DFT-PBEsol predicts that PbSn3Se3S (P4/mmm) has a cell volume of 209.3 Å³, a number of atoms in the cell of 8 and a volume per atom of 26.16 Å³. HSE06+D3 gives InTe (R-3m) a cell volume V (hexagonal axes, 12 atoms) of 439.5 Å³ and a volume per atom of 36.63 Å³. DFT (LDA) predicts that Cd2AsCl (P-6m2) has a cell volume (Z = 1) of 91.04 Å³. MACE-MPA-0 (machine-learned potential) predicts that CdHgSe2 (P3m1) has a unit cell volume of 368.5 Å³ and a number of formula units Z of 3. DFT-PBEsol gives Cs2BF4Cl (I4/mcm) a unit cell volume of 726.1 Å³, a number of atoms in the cell of 32 and a volume per atom of 22.69 Å³. r²SCAN+SOC predicts that Al3As2Sb (Immm) has a unit cell volume of 239.8 Å³ and a number of atoms in the cell of 12. r²SCAN+rVV10 predicts that La4AsP3 (Pm-3m) has a unit cell volume of 225.0 Å³, a number of formula units Z of 1 and a volume per atom of 28.13 Å³. r²SCAN-L gives CuSrSi (P63/mmc) a cell volume V of 135.8 Å³ and a number of formula units Z of 2. DFT-r2SCAN predicts that VNpCa2O6 (P21/c) has a cell volume of 252.2 Å³, a number of atoms in the cell of 20 and a volume per atom of 12.61 Å³. DFT-r2SCAN gives Sn2AgPt2 (P-3m1) a volume of the unit cell (5 atoms) of 99.60 Å³ and a volume per atom of 19.92 Å³. DFT-r2SCAN gives Ga5Ag (Cmmm) a unit cell volume (12 atoms) of 211.2 Å³. DFT-PBE gives Cd2Na2O3 (I41md) a cell volume V of 447.2 Å³ and a number of atoms in the cell of 28. MACE-MPA-0+D3(BJ) (machine-learned potential) gives Ga2Ag2GeO6 (C2/m) a unit-cell volume of 286.2 Å³, a number of formula units Z of 2 and a volume per atom of 13.01 Å³. PET-OMAD-S+D3(BJ) (machine-learned potential) gives HfZrCl8 (P2) a unit-cell volume of 255.0 Å³ and a number of formula units Z of 1. DFT-r2SCAN predicts that Mg2RaSeS2 (Immm) has a unit cell volume of 300.0 Å³ and a number of atoms in the cell of 12. DFT-r2SCAN predicts that Bi2NiFeHf2 (I-42d) has a unit-cell volume of 471.4 Å³ and a number of formula units Z of 4. DFT-r2SCAN gives Ni2AgCo7 (P3m1) a cell volume of 114.2 Å³ and a number of atoms in the cell of 10. DFT-PBEsol gives rutile NbO2 a cell volume (Z = 2) of 69.82 Å³. DFT-PBEsol gives CoCrNb (Imma) a volume of the unit cell (12 atoms) of 153.8 Å³ and a volume per atom of 12.82 Å³. DFT-PBEsol predicts that SnZnPbMgTe4 (P2/m) has a cell volume of 225.1 Å³ and a number of formula units Z of 1. DFT-PBEsol predicts that TiO2 (P42/nmc) has a volume of the conventional unit cell of 58.05 Å³ and a number of atoms in the cell of 6. DFT-r2SCAN gives Zn2N (Pnnm) a unit cell volume (Z = 2) of 72.82 Å³. DFT-r2SCAN gives Zn3Ag2Sc3 (P-62m) a unit cell volume (8 atoms) of 151.5 Å³. DFT-r2SCAN gives Zn2Mg3Cu (Amm2) a unit cell volume of 211.0 Å³, a number of formula units Z of 2 and a volume per atom of 17.58 Å³.